Computed values

crystal; symmetry; functional; result
HfV2O5; P21/c, monoclinic; r2SCAN+U; unit cell volume (Z = 8) 704.6 Å³
TiNbCN; P4/mmm; r2SCAN; conventional cell volume (4 atoms) 41.85 Å³
InGaAlSbP4; Pm, monoclinic; GFN1-xTB (tight binding); "conventional cell volume 176.5 Å³; number of atoms in the cell 8"
SrRh2SiAs; I4mm, tetragonal; r2SCAN; "unit cell volume 184.6 Å³; number of atoms in the cell 10"
Hg2SSe; P63mc; LDA; "unit-cell volume 215.5 Å³; number of formula units Z 2; volume per atom 26.93 Å³"
Na6SnWO8; P2; PET-MAD-S 1.6 (machine-learned potential); "unit cell volume 193.3 Å³; number of formula units Z 1"
Be7P2Se4; P63/mmc, hexagonal; r2SCAN+rVV10; conventional cell volume (26 atoms) 409.5 Å³
KO2Cl; Cmcm, orthorhombic; SevenNet-l3i5 (machine-learned potential); "volume of the conventional unit cell 311.4 Å³; number of atoms in the cell 16"